First-principles data

We ran HSE06 hybrid DFT on GeTe6Ti(40-1) (C2/m) (outermost layer Te, subsurface a half layer of Te, Te, a half layer of Te and Te, from the bulk band edges) and found that its surface electron affinity is 4.38 eV.
We ran HSE06 hybrid DFT on Cl3NPr4S3(11-20) (P63mc) (outermost layer Cl (out of PrSCl), subsurface PrS (out of PrSCl) and Pr2NSCl, from the bulk band edges) (remark: 4f levels left out) and found that its surface electron affinity is 2.41 eV.
When a 2D sheet of ordered InSe0.5S0.5 (2L, parallel, top-layer S over bottom-layer In) is calculated with rev-vdW-DF2 (remark: doubtful), the electron affinity is 4.81 eV.
We ran r2SCAN+rVV10 on C8H10Cl2MnN4O2(100) (C2/c) (outermost layer H, subsurface C, from the bulk band edges) and found that its surface electron affinity is 2.99 eV.
We ran r2SCAN meta-GGA on vanadyl arsenate(001) (Pnma) (outermost layer 2 O (out of VO2), subsurface V (out of VO2), O, As, 4 O, As, O, VO2 and VO2, from the bulk band edges) and found that its surface electron affinity is 5.75 eV.
When dimagnesium tricarbide(001) (C2/m) (outermost layer Mg, subsurface C, from the bulk band edges) is calculated with r2SCAN meta-GGA, the surface electron affinity is 1.10 eV.
We ran BEEF-vdW on a 2D sheet of germanium monophosphide (R3m) (2L) (remark: doubtful) and found that its surface electron affinity is 4.71 eV.
We ran r2SCAN meta-GGA on P2PtSi3(20-3) (P1) (outermost layer 0.5 Si (out of PtSi2P), subsurface SiP, from the bulk band edges) and found that its surface electron affinity is 4.45 eV.
We ran HISS on a 2D sheet of scandium(III) iodide (R-3) (3L) and found that its surface electron affinity is 3.56 eV.
We ran HSE06 hybrid DFT on ordered AgGaTe0.5Se1.5(110) (C2) (outermost layer Te, subsurface Ga, from the bulk band edges) and found that its surface electron affinity is 4.35 eV.
We ran r2SCAN meta-GGA on B1 argentous fluoride(001) (12.2 Å thick film) and found that its surface electron affinity is 5.47 eV.
We ran r2SCAN+rVV10 on ordered Hg0.25Cd0.75Te(100) (P-4m2) (outermost layer HgCdTe2, subsurface Cd2Te2, from the bulk band edges) and found that its surface electron affinity is 4.71 eV.
When Ag2SnTe3(110) (Cmc21) (20.2 Å thick film) is calculated with HSE06 hybrid DFT, the surface electron affinity is 4.37 eV.
When ordered Cd0.2Hg0.8Se0.4Te0.6(100) (I-4m2) (9.0 Å thick film) is calculated with r2SCAN meta-GGA, the surface electron affinity is 4.46 eV.
We ran DFT (PBEsol) on the (110) surface of AgCl (P42/mnm) (17.5 Å film) (remark: doubtful: the cells may differ in a second way, such as a distortion that only some of them made, so their differences needn't come from the stated change) and found that its surface electron affinity is 4.86 eV. Measurements on AgCl (Fm-3m) find a surface electron affinity of 3 eV.
When KNaNbNdO5(001) (P4/nmm) (outermost layer a half layer of K, subsurface O, from the bulk band edges) is calculated with HSE06 hybrid DFT (remark: 4f levels left out), the surface electron affinity is 0.22 eV.
We ran HSE12 on ordered Mg0.5Hg0.5Se(110) (I-42d) (10.6 Å thick film) and found that its surface electron affinity is 3.99 eV.
When copper(II) hexafluorotitanate(001) (P-1) (outermost layer a half layer of Cu, subsurface 3 F, from the bulk band edges) is calculated with r2SCAN meta-GGA, the surface electron affinity is 7.17 eV.
We ran r2SCAN+U on the (110) surface of MgMn2O4 (Cm) (ending in half a plane of Mn over Mg, from the bulk band edges) and found that its surface electron affinity is 2.88 eV.
We ran DFT (PBEsol) on germanium(IV) oxide(001) (C2/m) (10.5 Å thick film) and found that its surface electron affinity is 5.79 eV.
When the (100) surface of YAgTe2 (P-421m) (ending in Te over YAg, from the bulk band edges) is calculated with r2SCAN+rVV10, the surface electron affinity is 4.58 eV.
We ran HSE12 on Rb2Te5(001) (C2/m) (15.3 Å thick film) and found that its surface electron affinity is 2.64 eV.
We ran HSE06 hybrid DFT on CoFS(001) (P2/m) (outermost layer F, subsurface Co, from the bulk band edges) and found that its surface electron affinity is 4.72 eV.
We ran r2SCAN meta-GGA on As2BaMgSr(110) (Cmc21) (13.1 Å thick film) and found that its surface electron affinity is 1.68 eV.
We ran r2SCAN meta-GGA on strontium metatantalate(201) (Pnma) (outermost layer 2 O, subsurface SrO2, from the bulk band edges) and found that its surface electron affinity is 2.65 eV.
We ran r2SCAN meta-GGA on the (110) surface of Gd2Ge2O7 (C2/m) (ending in 2 O over Gd, from the bulk band edges) and found that its surface electron affinity is 2.44 eV.
When Al2Ca3N4(101) (C2/c) (outermost layer Al, subsurface N, from the bulk band edges) is calculated with r2SCAN meta-GGA, the surface electron affinity is 0.20 eV.
When CaO11Ti5(010) (Pnma) (outermost layer O, subsurface O and Ti2O, from the bulk band edges) is calculated with HSE06 hybrid DFT, the surface electron affinity is 3.69 eV.
When Ba2O6TiV(110) (I4/mmm) (outermost layer TiVO4, subsurface Ba2O2, from the bulk band edges) is calculated with HSE06 hybrid DFT, the surface electron affinity is 4.87 eV.
We ran HSE06 hybrid DFT on ordered AgIn0.5Ga0.5Se2(101) (I-4) (outermost layer Se, subsurface Ga, Se and In, from the bulk band edges) and found that its surface electron affinity is 4.89 eV.
We ran r2SCAN meta-GGA on HoD3-type samarium(III) hydride(0001) (outermost layer 3 H, subsurface H, from the bulk band edges) (remark: 4f levels left out) and found that its surface electron affinity is 4.48 eV.
We ran HSE06 hybrid DFT on the (201) surface of Ca5MnO6 (C2/m) (ending in half a plane of Mn over O, from the bulk band edges) and found that its surface electron affinity is -0.21 eV.